Calculated properties

Calculations on Lu on the Y site in NiRuY2 (P4/mmm, tetragonal) (1 in every 16 substituted) with AM05 yield an electronic density of states near the Fermi level (within about 0.4 eV) of 0.492 states/eV per atom.
Calculations on Hf2TiNi (P4/mmm) with r²SCAN yield an electronic density of states near the Fermi level (within about 0.4 eV) of 1.058 states/eV per atom.